{"formula": "LaMgPt2P2", "sg": "P-3m1", "xc": "r2SCAN meta-GGA", "wavelength (dip in reflectance) [nm]": 480, "reflectance (dip in reflectance) [%]": 36}
{"formula": "La5Ca3Se8", "sg": "R-3m, rhombohedral", "xc": "r2SCAN+rVV10", "wavelength (dip in reflectance) [nm]": 450, "reflectance (dip in reflectance) [%]": 9}
{"formula": "tetragonal RhTi", "xc": "r2SCAN meta-GGA", "wavelength (dip in reflectance) [nm]": 530, "reflectance (dip in reflectance) [%]": 46}
{"formula": "Zn6Ag5Pd", "sg": "Immm, orthorhombic", "xc": "r2SCAN meta-GGA", "wavelength (dip in reflectance) [nm]": 480, "reflectance (dip in reflectance) [%]": 39}
{"formula": "CeZn", "sg": "Pm-3m", "xc": "r2SCAN meta-GGA", "wavelength (dip in reflectance) [nm]": 650, "reflectance (dip in reflectance) [%]": 57}